orthorhombic BaGa₂Se₂S₂ (#66), conduction electrons by HSE06 + spin-orbit coupling -> maximum S²σ/τ at room temperature 3.7 ×10¹⁰ W/(m K² s), maximum S²σ/τ at 600 K 12 ×10¹⁰ W/(m K² s), maximum S²σ/τ at 900 K 21 ×10¹⁰ W/(m K² s)
α-BaZrF₆, conduction electrons by r2SCAN + spin-orbit coupling (remark: The electrons are so heavy that they may hop rather than move in bands, which the calculation assumes) -> maximum S²σ/τ at room temperature 5.0 ×10¹⁰ W/(m K² s), maximum S²σ/τ at 600 K 5.5 ×10¹⁰ W/(m K² s), maximum S²σ/τ at 900 K 5.0 ×10¹⁰ W/(m K² s)
monoclinic Ag₂GeTe₃ (#9), conduction electrons by r2SCAN + spin-orbit coupling (remark: The undoped crystal's own electrons and holes change the coefficient by 10 μV/K or more up to 10¹⁸ per cm³ at 300 K, up to 10¹⁹ at 600 K and up to 10²⁰ at 900 K, and the second set's often at heavier doping and lower temperature too. Those values hang on the gap, and on giving electrons and holes the same relaxation time. r2SCAN usually makes a gap too narrow. HSE06 gives these bands a gap of 0.27 eV) -> peak thermoelectric power factor per relaxation time at room temperature for a thermopower magnitude of 100 μV/K or more 3.8 ×10¹⁰ W/(m K² s)
orthorhombic ordered Cd₀.₇₅Zn₀.₂₅O (#31), conduction electrons by HSE06 + spin-orbit coupling -> maximum S²σ/τ at room temperature 1.7 ×10¹⁰ W/(m K² s), maximum S²σ/τ at 600 K 4.7 ×10¹⁰ W/(m K² s), maximum S²σ/τ at 900 K 8.5 ×10¹⁰ W/(m K² s)
chalcopyrite AgInS₂ (#122), holes by HSE06 + spin-orbit coupling -> maximum S²σ/τ at room temperature 12 ×10¹⁰ W/(m K² s), maximum S²σ/τ at 600 K 35 ×10¹⁰ W/(m K² s), maximum S²σ/τ at 900 K 55 ×10¹⁰ W/(m K² s)
monoclinic NbO₂ (#14), holes by r2SCAN + spin-orbit coupling (remark: The undoped crystal's own electrons and holes change the coefficient by 10 μV/K or more up to 10¹⁹ per cm³ at 600 K and up to 10²⁰ at 900 K, and the second set's often at heavier doping and lower temperature too. Those values, of which some even have their sign reversed, hang on the gap, and on giving electrons and holes the same relaxation time. r2SCAN usually makes a gap too narrow. HSE06 gives these bands a gap of 1.16 eV) -> maximum S²σ/τ at room temperature 8.6 ×10¹⁰ W/(m K² s), maximum S²σ/τ at 600 K 24 ×10¹⁰ W/(m K² s), maximum S²σ/τ at 900 K 30 ×10¹⁰ W/(m K² s)
NaInSi2O6 (C2/c), holes by HSE06 + spin-orbit coupling -> maximum S²σ/τ at room temperature 11 ×10¹⁰ W/(m K² s), maximum S²σ/τ at 600 K 17 ×10¹⁰ W/(m K² s), maximum S²σ/τ at 900 K 19 ×10¹⁰ W/(m K² s)
tetragonal AgCu₂SbSe₄ (#121), conduction electrons by r2SCAN + spin-orbit coupling (remark: The undoped crystal's own electrons and holes change the coefficient by 10 μV/K or more up to 10²⁰ per cm³ at 300 K, up to 10²⁰ at 600 K and up to 10²¹ at 900 K, and the second set's often at heavier doping and lower temperature too. Those values, of which some even have their sign reversed, hang on the overlap, and on giving electrons and holes the same relaxation time. r2SCAN can close a real gap) -> maximum S²σ/τ at room temperature 4.1 ×10¹⁰ W/(m K² s), maximum S²σ/τ at 600 K 12 ×10¹⁰ W/(m K² s), maximum S²σ/τ at 900 K 17 ×10¹⁰ W/(m K² s)
orthorhombic CN (#58), conduction electrons by HSE06 + spin-orbit coupling -> maximum S²σ/τ at room temperature 18 ×10¹⁰ W/(m K² s), maximum S²σ/τ at 600 K 43 ×10¹⁰ W/(m K² s), maximum S²σ/τ at 900 K 71 ×10¹⁰ W/(m K² s)
tetragonal Na₂CdSnS₄ (#82), holes by r2SCAN + spin-orbit coupling -> maximum S²σ/τ at room temperature 8.1 ×10¹⁰ W/(m K² s), maximum S²σ/τ at 600 K 15 ×10¹⁰ W/(m K² s), maximum S²σ/τ at 900 K 19 ×10¹⁰ W/(m K² s)
wurtzite BAs (P63mc), electrons by HSE06 + spin-orbit coupling -> maximum S²σ/τ at room temperature 30 ×10¹⁰ W/(m K² s), maximum S²σ/τ at 600 K 97 ×10¹⁰ W/(m K² s), maximum S²σ/τ at 900 K 180 ×10¹⁰ W/(m K² s)
Ba2SrWO6 (C2/m), electrons by HSE06 + spin-orbit coupling -> maximum S²σ/τ at room temperature 12 ×10¹⁰ W/(m K² s), maximum S²σ/τ at 600 K 34 ×10¹⁰ W/(m K² s), maximum S²σ/τ at 900 K 48 ×10¹⁰ W/(m K² s)